First-principles data

Within MACE-MPA-0 (machine-learned potential), fcc elemental iron (space group Fm3̄m, #225) (remark: not the ground state) is found to have a unit cell volume of 41.18 Å³, a number of atoms in the cell of 4 and a volume per atom of 10.30 Å³. low quartz (silicon(IV) oxide) was studied in PBEsol, where its unit-cell volume equals 116.1 Å³ and its number of formula units Z equals 3. cubic Mg₂NiGa (space group F4̄3m, #216) was studied in PBE, where its unit-cell volume equals 250.7 Å³, its number of formula units Z equals 4 and its volume per atom equals 15.67 Å³. Within rSCAN, orthorhombic Pb₂HfTiO₆ (space group Pmm2, #25) is found to have a conventional cell volume of 133.6 Å³, a number of formula units Z of 1 and a volume per atom of 13.36 Å³. tetragonal Ta₄Pt₅Si₄ (space group I4/m, #87) was studied in PBE, where its unit cell volume (Z = 2) equals 402.5 Å³ and its volume per atom equals 15.48 Å³. Within PBEsol, LaLuAl2O6 (space group I-42m) is found to have a unit cell volume of 206.7 Å³ and a number of formula units Z of 2. InBi (space group F-43m) was studied in r2SCAN, where its unit cell volume equals 308.5 Å³ and its number of atoms in the cell equals 8. monoclinic Li₂In₂SiS₆ (space group Cc, #9) was studied in BEEF-vdW, where its unit cell volume equals 1012 Å³ and its number of formula units Z equals 4. monoclinic ordered BiSbSe₀.₅Te₂.₅ (space group Pm, #6) was studied in PBE+D3(BJ), where its unit cell volume equals 317.1 Å³, its number of atoms in the cell equals 10 and its volume per atom equals 31.71 Å³. Within r2SCAN, Li2NiF4 (space group I4/mmm) is found to have a unit cell volume of 135.7 Å³ and a number of formula units Z of 2. trigonal ZrWSe₃Te (space group P3m1, #156) was studied in r2SCAN+rVV10, where its unit-cell volume equals 144.4 Å³ and its number of atoms in the cell equals 6. TaNbN2 (space group P3m1) was studied in PBEsol, where its volume of the conventional unit cell equals 51.33 Å³ and its number of formula units Z equals 1.